First-principles data

According to PET-OMat-S (machine-learned potential), B5P3BiSb (space group R3m, #160) has a conventional cell volume (hexagonal axes) of 444.0 Å³, a number of formula units Z of 3 and a volume per atom of 14.80 Å³. At the r²SCAN level, CaCu2Al5 (space group Immm) shows a unit cell volume (Z = 2) of 273.4 Å³. At the r2SCAN+rVV10 level, C7H12O10PbS (space group P-1, #2) shows a volume of the conventional unit cell of 589.0 Å³ and a number of atoms in the cell of 62. At the GGA-PBE level, Cs3YF6 (space group Fm-3m, #225) shows a cell volume of 1022 Å³ and a number of formula units Z of 4. According to PET-OMAD-S (machine-learned potential), Cd2Hg2STe3 (space group Cm, #8) has a unit cell volume of 510.3 Å³ and a number of formula units Z of 2. According to HSE, VNbO4 (space group Pmma, #51) has a unit cell volume of 216.0 Å³ and a number of formula units Z of 2. At the GGA-PBEsol level, Pu2InSi (space group P4/mmm) (remark: not the ground state) shows a volume of the conventional unit cell of 87.13 Å³, a number of atoms in the cell of 4 and a volume per atom of 21.78 Å³. At the PET-OMat-S (machine-learned potential) level, KMnBiCl6 (space group P312, #149) shows a cell volume (9 atoms) of 286.2 Å³. At the r²SCAN level, AgCu2SbS4 (space group I-42m, #121) shows a unit cell volume (Z = 2) of 333.3 Å³ and a volume per atom of 20.83 Å³. According to r²SCAN, VBGe2 (space group P3m1, #156) has a unit-cell volume of 60.99 Å³, a number of atoms in the cell of 4 and a volume per atom of 15.25 Å³. At the r²SCAN level, InGaAl4N2As4 (space group Cm) shows a unit cell volume of 465.6 Å³, a number of formula units Z of 2 and a volume per atom of 19.40 Å³. According to GGA-PBE, Ca3MgF8 (space group Immm, #71) has a unit cell volume of 361.1 Å³ and a number of formula units Z of 2. At the r²SCAN level, CdHg3Pb2Si2P8 (space group C2, #5) shows a cell volume V (32 atoms) of 770.4 Å³. At the GGA-PBEsol level, Fr2Cu2TiTe4 (space group C222, #21) shows a unit cell volume of 573.6 Å³, a number of formula units Z of 2 and a volume per atom of 31.87 Å³. At the r²SCAN level, SiO2 (space group Pna2_1, #33) shows a conventional cell volume (24 atoms) of 412.6 Å³. According to PET-OMat-S (machine-learned potential), V6PtPd (space group P4/mmm, #123) has a volume of the conventional unit cell (8 atoms) of 111.6 Å³ and a volume per atom of 13.95 Å³. According to GGA-PBEsol, YAuCu4 (space group F-43m, #216) has a unit cell volume of 345.6 Å³ and a number of formula units Z of 4. At the r²SCAN level, HfTaMoC3 (space group P3m1) shows a unit cell volume (Z = 1) of 67.56 Å³ and a volume per atom of 11.26 Å³. At the GGA-PBEsol level, Ca4Au3Zn (space group Pmm2) shows a conventional cell volume of 197.4 Å³, a number of atoms in the cell of 8 and a volume per atom of 24.68 Å³. According to GGA-PBEsol, WMnZn (space group Ama2, #40) has a unit cell volume (Z = 8) of 307.4 Å³. At the r²SCAN level, ScMnAl (space group Amm2) shows a cell volume (24 atoms) of 418.8 Å³. According to LDA, KBiN2 (space group Fd-3m) has a cell volume of 904.8 Å³, a number of atoms in the cell of 32 and a volume per atom of 28.27 Å³. At the GGA-PBE level, CsLa2Au3Si3 (space group P-6m2) shows a unit cell volume (Z = 1) of 237.4 Å³ and a volume per atom of 26.38 Å³. According to r²SCAN, SrY3Cu4O8 (space group R-3m) has a conventional cell volume (hexagonal axes) of 765.1 Å³ and a number of formula units Z of 3. According to GGA-PBEsol, RuCo3Si8 (space group Cmmm, #65) has a unit cell volume (24 atoms) of 313.6 Å³. According to MEAM (force field), Mo3Pt5 (space group Pmm2, #25) has a volume of the unit cell (8 atoms) of 119.2 Å³ and a volume per atom of 14.90 Å³. According to r²SCAN, KCdAs3O6 (space group P3, #143) has a unit cell volume of 189.1 Å³, a number of atoms in the cell of 11 and a volume per atom of 17.19 Å³. At the GGA-PBEsol level, HfSiO4 (space group P312, #149) shows a cell volume V (Z = 2) of 275.3 Å³ and a volume per atom of 22.94 Å³. At the MACE-MPA-0 (machine-learned potential) level, Nb4Ni4SiGe3 (space group I4mm) shows a unit-cell volume of 345.8 Å³ and a number of atoms in the cell of 24. According to PBE+D3, In2NSb (space group P-4m2, #115) has a volume of the conventional unit cell of 195.8 Å³ and a number of formula units Z of 2. According to GGA-PBEsol, Mn6AgZnN2 (space group P4/mmm, #123) has a volume of the conventional unit cell (Z = 1) of 109.2 Å³. At the GGA-PBEsol level, Rb3Li2I5 (space group Immm, #71) shows a unit cell volume (20 atoms) of 737.0 Å³.